BiSCl [Pnma] by DFT-r2SCAN => volume of the conventional unit cell 327.0 Å³, number of atoms in the cell 12
PbSn$_4$S$_5$ [I4/mmm, No. 139] by DFT-PBE => volume of the conventional unit cell 514.5 Å³, number of atoms in the cell 20
BaSb2Se4 [P21/c] by DFT-r2SCAN => volume of the conventional unit cell 1713 Å³, number of atoms in the cell 56
K$_4$BiTa$_3$O$_{12}$ [Im-3m, No. 229] by DFT-r2SCAN => volume of the conventional unit cell (40 atoms) 522.8 Å³
CuV$_2$S$_4$ [Fd-3m, No. 227] by PBE0 => volume of the conventional unit cell 976.6 Å³, number of formula units Z 8, volume per atom 17.44 Å³
TiCoIrCu [P4222] by PET-OMat-S (machine-learned potential) => volume of the conventional unit cell (Z = 4) 211.1 Å³
SrCaIrO$_6$ [P-31c, No. 163] by DFT-r2SCAN => volume of the conventional unit cell (18 atoms) 270.9 Å³
Y$_3$Co$_2$Ga [P4/mmm, No. 123] by DFT-r2SCAN => volume of the conventional unit cell (6 atoms) 124.6 Å³, volume per atom 20.77 Å³
ordered LaIn$_{0.5}$Ga$_{0.5}$ [P4/mmm, No. 123] by DFT-r2SCAN => volume of the conventional unit cell 115.4 Å³, number of atoms in the cell 4, volume per atom 28.84 Å³
TiZrO4 [R-3m] by SevenNet-0+D3(BJ) (machine-learned potential) => volume of the conventional unit cell (hexagonal axes) 368.2 Å³, number of formula units Z 6
Ti$_3$MoC$_2$N$_2$ [Cmmm, No. 65] by r²SCAN+SOC => volume of the conventional unit cell (Z = 2) 157.5 Å³, volume per atom 9.846 Å³
chalcopyrite cadmium tin phosphide by r²SCAN+rVV10 => volume of the conventional unit cell 403.5 Å³, number of atoms in the cell 16